We ran r²SCAN with HSE06 band edges on the HfO2–In3Ta interface (remark: a learned potential made the glass; doubtful) and found that its p-type Schottky barrier is 3.906 eV.
When C24H22Cl2N4O6 (P-1) is calculated with r²SCAN+rVV10, the per-atom electron population of the occupied C(2p) states is 2.5, the occupied C 2p band center relative to the valence band maximum is -5.91 eV, the per-atom electron population of the occupied H(1s) states is 0.6, the occupied H 1s band center relative to the valence band maximum is -6.67 eV, the per-atom electron population of the occupied O(2p) states is 4.5 and the occupied O 2p band center relative to the valence band maximum is -4.09 eV.
We ran r²SCAN+rVV10 on C14H18Br2N2Pd (P-1) and found that its avg. Bader vol. (N) is 11.4 Å3, its avg. Bader vol. (H) is 6.4 Å3, its avg. Bader vol. (Pd) is 16.8 Å3, its avg. Bader vol. (C) is 9.6 Å3 and its avg. Bader vol. (Br) is 39.0 Å3.
When Be2MgS3 (Cc) is calculated with r2SCAN, the stiffness coefficient c46 is -13.5 GPa.
We ran PBEsol on ordered W0.75Mo0.25N (Pm) and found that its room-temperature resistivity is 53.7 uOhm cm.
When Rb2Se3 (Cmc21) (at T = 300 K) is calculated with r²SCAN+rVV10, the frequency at 50% cumulative lattice thermal conductivity is 27 cm^-1 and the frequency at 90% cumulative lattice thermal conductivity is 62 cm^-1.
When CuPtTa (Imm2) is calculated with r2SCAN, the avg. Bader vol. (Ta) is 13.3 Å3, the avg. Bader vol. (Pt) is 18.9 Å3 and the avg. Bader vol. (Cu) is 12.1 Å3.
We ran HSEsol on Mg6SSe5 (C2/m) and found that its theoretical VBM–CBM gap is 2.72 eV.